DFT results

HSE06 run on CuSe₇SiY₃ in P6₃, No. 173 finished: total magnetic moment = 0.00 μB/formula unit
LDA run on ReSe₄Sn in P2/m, No. 10 (remark: doubtful) finished: net moment per formula unit = 0.40 μB
r2SCAN+U run on NiO₃V in Cc, No. 9 finished: magnetic moment = 0.00 μB/formula unit
r2SCAN+rVV10 run on HgSr₂Tl in Fm3̄m, No. 225 finished: magnetic moment = 0.00 μB per formula unit
r2SCAN run on Ca₆Fe₂Li₂N₅ in C2/m, No. 12 finished: total magnetic moment = 0.00 μB/formula unit
HSE06 run on iron phosphorus trisulfide (FePS₃) in C2/m, No. 12 (remark: in its own antiferromagnetic order) finished: total spin moment = 0.00 μB per formula unit
r2SCAN+rVV10 run on Na2TiBr6 in P-31m finished: total spin moment = 0.00 μB/formula unit
PBEsol run on CoMnNi₆ in P4/mmm, No. 123 finished: total magnetic moment = 9.05 μB per formula unit
r2SCAN+D4 run on NbP₄Si₂ in R3m, No. 160 (remark: the magnetic order is undecided) finished: magnetic moment per formula unit = 0.61 μB
r2SCAN run on Th4CoPd14In in C2/m finished: net magnetic moment = 0.00 μB/formula unit
r2SCANh run on AsInTe₃ in P2₁/m, No. 11 finished: magnetic moment = 0.00 μB per formula unit
r2SCAN run on BaFe2As4O14 in C2/c (remark: not the ground state) finished: magnetic moment per formula unit = 10.00 μB
r2SCAN+rVV10 run on titanium nitride iodide (TiNI) in Pca2₁, No. 29 finished: net magnetisation = 0.00 μB per formula unit
PBE run on C₃Nb₅Te₄ in P3̄m1, No. 164 finished: total spin moment per formula unit = 0.00 μB
HISS run on Mn2Fe5Pd in Imm2 (remark: not the ground state; doubtful: the run may have ended in a false, metastable or unconverged electronic or spin state) finished: magnetic moment = 17.03 μB per formula unit
r2SCAN run on AuBe5-type Ni₅U finished: net magnetic moment = 0.11 μB per formula unit
r2SCAN+rVV10 run on sodium orthoniobate (Na₃NbO₄) in C2/m, No. 12 finished: total magnetic moment per formula unit = 0.00 μB
r2SCAN run on B₂EuGeO₆ in R3̄, No. 148 finished: total magnetic moment per formula unit = 0.00 μB
r2SCAN run on CoPd₄Pt₃ in C2/m, No. 12 finished: net magnetic moment = 4.45 μB per formula unit
r2SCAN run on BFe₂Pd₆ in Fm3̄m, No. 225 finished: net magnetic moment = 0.00 μB per formula unit
r2SCAN+rVV10 run on BiSe₄V in Cm, No. 8 (remark: another spin order may be lower) finished: net magnetic moment = 0.64 μB per formula unit
r2SCAN run on ClCsF₃Sb in Pbca, No. 61 finished: magnetic moment = 0.00 μB/formula unit
r2SCAN run on CuSb₃Ti₂ in P4̄m2, No. 115 finished: total magnetic moment per formula unit = 0.49 μ_B
r2SCAN run on HfMg₂N₄Ti in Cm, No. 8 finished: total spin moment = 0.00 μB/formula unit